Calculated properties

intermetallic Ti5Rh4Ga [P4/mmm]; r2SCAN; DOS(EF): 1.05 per eV per atom
intermetallic SrIr2In3 [Cmcm]; r2SCAN; DOS(EF): 0.45 per eV per atom
Ag3Au4Ga2 [C2/m]; r2SCAN; DOS(EF): 0.26 per eV per atom
Y4RuZn3 [P4/mmm]; r2SCAN; DOS(EF): 0.73 per eV per atom